Calculated properties

crystal, space group, functional, net magnetic moment [μB per formula unit]
Ca3HgN, "Cmcm, orthorhombic", r²SCAN, 0.19
B1 hafnium carbide, -, r²SCAN, 0.00